First-principles data

compound	space group	method	result
CoRhPt	C2/m	r2SCAN	states at the Fermi level per eV per atom of its element (Co 3d) 0.79; states at the Fermi level per eV per atom of its element (Rh 4d) 0.70; states at the Fermi level per eV per atom of its element (Pt 5d) 0.46
La4Sb2TeS	Imma	r2SCAN+rVV10	states at the Fermi level per eV per atom of its element (La 5d) 0.58; states at the Fermi level per eV per atom of its element (La 4f) 0.11; states at the Fermi level per eV per atom of its element (Sb 5s) 0.002; states at the Fermi level per eV per atom of its element (Sb 5p) 0.090; states at the Fermi level per eV per atom of its element (Te 5s) 0.004; states at the Fermi level per eV per atom of its element (Te 5p) 0.059
LuTi2Ga4	I4/mmm	r2SCAN	states at the Fermi level per eV per atom of its element (Lu 5d) 0.43; states at the Fermi level per eV per atom of its element (Lu 4f) 0.003; states at the Fermi level per eV per atom of its element (Ti 3d) 1.05; states at the Fermi level per eV per atom of its element (Ga 4s) 0.016; states at the Fermi level per eV per atom of its element (Ga 4p) 0.18
Pd3AuZn8	C2/m	r2SCAN	states at the Fermi level per eV per atom of its element (Pd 4d) 0.27; states at the Fermi level per eV per atom of its element (Au 5d) 0.095; states at the Fermi level per eV per atom of its element (Zn 3d) 0.005
La2GaSi	P21/m	r2SCAN	states at the Fermi level per eV per atom of its element (La 5d) 0.58; states at the Fermi level per eV per atom of its element (La 4f) 0.050; states at the Fermi level per eV per atom of its element (Ga 4s) 0.006; states at the Fermi level per eV per atom of its element (Ga 4p) 0.16; states at the Fermi level per eV per atom of its element (Si 3p) 0.090
Cu2HgGeTe2Se2	C2	r2SCAN+rVV10	states at the Fermi level per eV per atom of its element (Se 4p) 0.011
Zr2Co3	Cmce	r2SCAN	states at the Fermi level per eV per atom of its element (Zr 4d) 0.65; states at the Fermi level per eV per atom of its element (Co 3d) 0.60
Bi2Cu2InO4S2	I4/mmm	r2SCAN+rVV10	states at the Fermi level per eV per atom of its element (S 3p) 0.63
NiCu5	C2/m	r2SCAN	states at the Fermi level per eV per atom of its element (Ni 3d) 0.81; states at the Fermi level per eV per atom of its element (Cu 3d) 0.12
ScHfIr4Si2	Amm2	r2SCAN	states at the Fermi level per eV per atom of its element (Sc 3d) 0.45; states at the Fermi level per eV per atom of its element (Hf 5d) 0.51; states at the Fermi level per eV per atom of its element (Ir 5d) 0.64; states at the Fermi level per eV per atom of its element (Si 3p) 0.19
Pa2GeAs3	P-4m2	r2SCAN	states at the Fermi level per eV per atom of its element (Pa 6d) 0.21; states at the Fermi level per eV per atom of its element (Pa 5f) 1.02; states at the Fermi level per eV per atom of its element (Ge 4s) 0.016; states at the Fermi level per eV per atom of its element (Ge 4p) 0.35; states at the Fermi level per eV per atom of its element (As 4s) 0.011; states at the Fermi level per eV per atom of its element (As 4p) 0.095
Ba2MnPd4As3	P-4m2	r2SCAN	states at the Fermi level per eV per atom of its element (Ba 5d) 0.43; states at the Fermi level per eV per atom of its element (Mn 3d) 0.17; states at the Fermi level per eV per atom of its element (Pd 4d) 0.40; states at the Fermi level per eV per atom of its element (As 4s) 0.032; states at the Fermi level per eV per atom of its element (As 4p) 0.61